Q: What does r2SCAN, quasi-harmonic to first order, at constant pressure, with the electrons' part, if any give for rhombohedral B$_{21}$O$_{24}$N$_5$ (space group R32) (remark: relaxed again to a c axis 10% shorter than its try's)?
A: The C$_p$(300 K) from r2SCAN is 590 J/(mol K).

Task: estimate the r2SCAN, quasi-harmonic to first order, at constant pressure, with the electrons' part, if any result for chalcopyrite MgGeP$_2$.
Answer: C$_p$(300 K) from r2SCAN 87.2 J/(mol K)

Q: What does r2SCAN, quasi-harmonic to first order, at constant pressure, with the electrons' part, if any give for B31 RhGe?
A: The C$_p$(300 K) from r2SCAN is 48.6 J/(mol K).

Q: What does r2SCAN, quasi-harmonic to first order, at constant pressure, with the electrons' part, if any give for La3Al11 (space group Immm)?
A: The C$_p$(300 K) from r2SCAN is 330 J/(mol K).

When Cu3Sn (Pmmn) is measured, the heat capacity is 101 J/(mol K) (orthorhombic Cu3Ti type).
Task: estimate the r2SCAN, quasi-harmonic to first order, at constant pressure, with the electrons' part, if any result for Cu3Ti-type Cu$_3$Sn.
Answer: C$_p$(300 K) from r2SCAN 101.2 J/(mol K)

Measurements on Mg2TiO4 (Fd-3m) find a heat capacity of 129 J/(mol K) (298 K).
Task: estimate the r2SCAN, quasi-harmonic to first order, at constant pressure, with the electrons' part, if any result for normal spinel Mg$_2$TiO$_4$.
Answer: C$_p$(300 K) from r2SCAN 128.1 J/(mol K)

Task: estimate the r2SCAN, quasi-harmonic to first order, at constant pressure, with the electrons' part, if any result for alpha-LaC$_2$.
Answer: C$_p$(300 K) from r2SCAN 60.0 J/(mol K)

When Al2O3 (R-3c) is measured, the heat capacity is 79 J/(mol K) (hexagonal).
Q: What does r2SCAN, quasi-harmonic to first order, at constant pressure, with the electrons' part, if any give for alpha-Al$_2$O$_3$?
A: The C$_p$(300 K) from r2SCAN is 80.0 J/(mol K).

Task: estimate the r2SCAN, quasi-harmonic to first order, at constant pressure, with the electrons' part, if any result for triclinic Hf$_3$SnO$_8$ (space group P1).
Answer: C$_p$(300 K) from r2SCAN 228 J/(mol K)

Task: estimate the r2SCAN, quasi-harmonic to first order, at constant pressure, with the electrons' part, if any result for orthorhombic TiRhSi (space group Pnma).
Answer: C$_p$(300 K) from r2SCAN 69.0 J/(mol K)

In experiments on Cu3As (I-43d), the heat capacity is 102 J/(mol K) (domeykite).
Q: What does r2SCAN, quasi-harmonic to first order, at constant pressure, with the electrons' part, if any give for α-domeykite (Cu$_3$As)?
A: The C$_p$(300 K) from r2SCAN is 99.2 J/(mol K).

Q: What does r2SCAN, quasi-harmonic to first order, at constant pressure, with the electrons' part, if any give for CoNiB (space group P4/mbm)?
A: The C$_p$(300 K) from r2SCAN is 63.6 J/(mol K).

Task: estimate the r2SCAN, quasi-harmonic to first order, at constant pressure, with the electrons' part, if any result for rhombohedral HfNb$_3$C$_4$ (space group R$\bar{3}$m).
Answer: C$_p$(300 K) from r2SCAN 152.8 J/(mol K)

Q: What does r2SCAN, quasi-harmonic to first order, at constant pressure, with the electrons' part, if any give for tetragonal Zr$_2$Ru$_5$SiB$_2$ (space group P4/mbm)?
A: The C$_p$(300 K) from r2SCAN is 221 J/(mol K).

Q: What does r2SCAN, quasi-harmonic to first order, at constant pressure, with the electrons' part, if any give for hexagonal Cu$_3$Si (space group P6$_3$/mmc)?
A: The C$_p$(300 K) from r2SCAN is 97.2 J/(mol K).

Q: What does r2SCAN, quasi-harmonic to first order, at constant pressure, with the electrons' part, if any give for tetragonal Hf$_2$Ni$_2$Rh$_4$B (space group I4/mmm)?
A: The C$_p$(300 K) from r2SCAN is 207.9 J/(mol K).

Task: estimate the r2SCAN, quasi-harmonic to first order, at constant pressure, with the electrons' part, if any result for monoclinic NaNb$_3$O$_8$ (space group P2$_1$/c).
Answer: C$_p$(300 K) from r2SCAN 228 J/(mol K)

Q: What does r2SCAN, quasi-harmonic to first order, at constant pressure, with the electrons' part, if any give for orthorhombic Ti$_2$Zn$_3$Al$_3$ (space group Pmmm)?
A: The C$_p$(300 K) from r2SCAN is 185.6 J/(mol K).

Q: What does r2SCAN+rVV10, quasi-harmonic to first order, at constant pressure, with the electrons' part, if any give for Li26AgBi9 (space group P63/mcm)?
A: The C$_p$(300 K) from r2SCAN is 824 J/(mol K).

Q: What does r2SCAN, quasi-harmonic to first order, at constant pressure, with the electrons' part, if any give for tetragonal WNi$_6$Al (space group P4/mmm)?
A: The C$_p$(300 K) from r2SCAN is 191.2 J/(mol K).

Task: estimate the r2SCAN, quasi-harmonic to first order, at constant pressure, with the electrons' part, if any result for Tm2BeB3C2 (space group Pmc21).
Answer: C$_p$(300 K) from r2SCAN 130.4 J/(mol K)

Q: What does r2SCAN, quasi-harmonic to first order, at constant pressure, with the electrons' part, if any give for hexagonal TiTa$_3$B$_8$ (space group P6/mmm)?
A: The C$_p$(300 K) from r2SCAN is 198 J/(mol K).

Q: What does r2SCAN, quasi-harmonic to first order, at constant pressure, with the electrons' part, if any give for trigonal Zn$_4$Ta$_2$O$_9$ (space group P$\bar{3}$c1)?
A: The C$_p$(300 K) from r2SCAN is 300 J/(mol K).

Task: estimate the r2SCAN, quasi-harmonic to first order, at constant pressure, with the electrons' part, if any result for rhombohedral TaNb$_2$AuC$_2$S (space group R3m).
Answer: C$_p$(300 K) from r2SCAN 144.9 J/(mol K)

Task: estimate the r2SCAN, quasi-harmonic to first order, at constant pressure, with the electrons' part, if any result for Ti2CoCu (space group Fm-3m).
Answer: C$_p$(300 K) from r2SCAN 96.0 J/(mol K)

Task: estimate the r2SCAN, quasi-harmonic to first order, at constant pressure, with the electrons' part, if any result for tetragonal DyPaO$_4$ (space group I4$_1$/amd).
Answer: C$_p$(300 K) from r2SCAN 122.4 J/(mol K)

Q: What does r2SCAN, quasi-harmonic to first order, at constant pressure, with the electrons' part, if any give for orthorhombic WCoB (space group Pnma)?
A: The C$_p$(300 K) from r2SCAN is 61.2 J/(mol K).

Q: What does r2SCAN, quasi-harmonic to first order, at constant pressure, with the electrons' part, if any give for chalcopyrite CuAlS$_2$ (space group I$\bar{4}$2d)?
A: The C$_p$(300 K) from r2SCAN is 87.2 J/(mol K).

Task: estimate the r2SCAN, quasi-harmonic to first order, at constant pressure, with the electrons' part, if any result for rhombohedral TiV$_2$C$_2$ (space group R$\bar{3}$m).
Answer: C$_p$(300 K) from r2SCAN 90.0 J/(mol K)

In the lab, MnO2 (pyrolusite, P42/mnm) shows a heat capacity of 54.02 J/(mol K) (298.15 K).
Task: estimate the r2SCAN, quasi-harmonic to first order, at constant pressure, with the electrons' part, if any result for MnO2 (space group Pbca).
Answer: C$_p$(300 K) from r2SCAN 52.5 J/(mol K)

Task: estimate the r2SCAN, quasi-harmonic to first order, at constant pressure, with the electrons' part, if any result for WGeAs (space group C2/m).
Answer: C$_p$(300 K) from r2SCAN 70.5 J/(mol K)

Q: What does r2SCAN, quasi-harmonic to first order, at constant pressure, with the electrons' part, if any give for monoclinic Zr$_4$SnSi$_3$ (space group P2$_1$/m)?
A: The C$_p$(300 K) from r2SCAN is 184.0 J/(mol K).